Computed values

formula  symmetry  case  functional  remark  result  measured
strontium yttrium tantalate  No. 14  -  r2SCAN+D3  -  formation energy -3.5 eV per atom  -
IrSr3O5  No. 15  -  DFT-HSE06  -  formation energy -2.2 eV per atom  -
YMg3In2  C2/m  -  DFT-r2SCAN  -  calculated band gap 0.0 eV  -
Y8AsP3S4  No. 166  -  DFT-r2SCAN  -  mean Bader basin volume (Y) 15.2 Å³; mean Bader basin volume (As) 31.5 Å³; mean Bader basin volume (P) 30.1 Å³; mean Bader basin volume (S) 28.3 Å³  -
La5Ba2As4S3  No. 139  -  DFT-r2SCAN  -  shear modulus 37 GPa; Young's modulus 92 GPa  -
Cu3Pd3Mg2  No. 47  -  DFT-r2SCAN  -  elastic constant (C44) 84.6 GPa; elastic constant (C55) 83.7 GPa; elastic constant (C66) 73.5 GPa  -
Sc3InN4  C2/c  -  rev-vdW-DF2  -  electron effective mass 0.41 electron masses  -
Pt2IrFe  No. 65  -  DFT-r2SCAN  -  mean interband ε2 from 800 to 2500 nm 50  -
PuPb2NaCl8  No. 10  -  r2SCAN+U  -  field gradient Vzz (Na) 0.29 ×10²¹ V/m²; field gradient's asymmetry (Na) 0.16; quadrupole coupling size (Na) 0.719 MHz; highest NQR line (Na) 0.361 MHz; field gradient Vzz (Pb) -7.44 ×10²¹ V/m²; field gradient's asymmetry (Pb) 0.41  -
BiTeO4  No. 5  -  DFT-HSE06  -  calculated least direct gap 3.88 eV; calculated band gap with spin-orbit coupling 3.54 eV; calculated least direct gap with spin-orbit coupling 3.72 eV  -
UTl2Br5Cl  No. 107  -  r2SCAN+rVV10  -  electron density of states mass 9.3 m_e; effective density of conduction states at 300 K 7.1e+20 per cm³; distance to the next conduction band of its spin 0.11 eV; hole density of states mass 22 m_e; effective density of valence states at 300 K 2.7e+21 per cm³; distance to the next valence band of its spin 0.22 eV  -
tetradymite-type Bi2Te2Se  -  Eu replacing Bi, growth conditions giving the lowest defect formation energy  r2SCAN+rVV10 with HSE06 band edges  further charges may be stable  formation energy with Fermi level in mid gap 0.62 eV  -
Rh2MnSb  I4/mmm  -  DFT-r2SCAN  -  highest mode slope 2.4 cm-1/GPa; highest mode Gruneisen parameter 2.04; least Gruneisen parameter of modes from 50 cm-1 2.04; bulk modulus 183 GPa  -
Zn6SeTe5  No. 8  Hg replacing Zn (site 3 of 6), on 1 of 18 sublattice sites  DFT-PBEsol  -  substitution energy 0.7 eV  -
B2 CoAl  Pm-3m  double counting: fixed, bands: r2scan, kelvin: 600  r2SCAN+DMFT at 600 K with a fixed double counting, paramagnetic  -  paramagnet's gap by DMFT 0.0 eV; mass enhancement by DMFT 1.37; electronic heat capacity coefficient γ by DMFT, per formula unit 1.8 mJ/(mol K²); paramagnet's largest lasting local moment along one axis by DMFT 0.13 μB; largest instantaneous local moment along one axis by DMFT 1.28 μB  CoAl (Pm-3m): band gap = 0 eV (metallic, no gap)
FeB-type NiY  No. 62  -  PBEsol+DMFT at 600 K with a fixed double counting  -  magnetic ions' share of the states at the poorer edge of the gap by DMFT, taken as 0 if there is no gap or a wide band sets it 0.00 %  -
Cu3LaS3  No. 162  -  DFT-HSE06  -  formation energy -1.1 eV per atom  -
Ta8Nb2Al  P-1  -  DFT-r2SCAN  -  resistivity times mean free path along worst axis 12.9 ×10⁻¹⁶ Ω m²  -
spinel tin(IV) nitride  No. 227  -  DFT-r2SCAN  -  magnetic moment 0.0 μB per atom  -
TeSe  No. 139  (112) facet, outermost layer TeSe, subsurface TeSe  r2SCAN+rVV10  -  outer atoms move out from slab middle (Se) 0.02 Å; outer atoms move out from slab middle (Te) -0.24 Å  -
VTiO4  No. 31  -  r2SCAN+U  -  mean Bader basin volume (Ti) 6.9 Å³; mean Bader basin volume (V) 7.0 Å³; mean Bader basin volume (O) 13.4 Å³  -
Ge-As-Te-S glass (27 at.% As, 26 at.% Te and 19 at.% S, balance Ge)  -  -  r2SCAN with HSE06's shift  a learned potential made the glass  refractive index at 1550 nm 3.616  -
BeLi4O3  No. 9  -  r2SCAN shifted to the HSE06 gap  -  refractive index at long wavelengths 1.62; electronic permittivity 2.61; refractive index at 589 nm 1.63; birefringence at long wavelengths 0.025; birefringence at 589 nm 0.027; Abbe number 52  -
alpha-Mg3Bi2  P-3m1  -  HSE06+SOC  -  undoped conductivity over relaxation time (a, 300 K) 22 ×10¹⁸ per Ω m s; undoped conductivity over relaxation time (a, 600 K) 25 ×10¹⁸ per Ω m s; undoped conductivity over relaxation time (a, 900 K) 30 ×10¹⁸ per Ω m s; undoped conductivity over relaxation time (c, 300 K) 35 ×10¹⁸ per Ω m s; undoped conductivity over relaxation time (c, 600 K) 37 ×10¹⁸ per Ω m s; undoped conductivity over relaxation time (c, 900 K) 40 ×10¹⁸ per Ω m s  -